Calculated properties

CdHgP4 in #7
functional: r²SCAN
magnetic moment: 0.00 μB/formula unit

MnSi2V in #216
functional: DFT-LDA
remark: another spin order may be lower
M_tot per f.u.: 0.72 Bohr magnetons

Br3Cl6Ga in #148
functional: r²SCAN+rVV10
magnetic moment: 0.00 μB per formula unit

Ti5C4O in R-3m
functional: r²SCAN
magnetic moment: 0.00 μB per formula unit

chalcopyrite As2GaIn
functional: r²SCAN+rVV10
net moment: 0.00 μB/formula unit

Al5Fe4Pd in #123
functional: MVS
remark: other calculations of this phase find no net moment
magnetic moment per formula unit: 7.98 μB

CSnTa3 in #63
functional: r²SCAN
total magnetic moment: 0.00 μB per formula unit

Zr5Pb3Si in P63/mcm
functional: r²SCAN
total spin moment: 0.00 μB per formula unit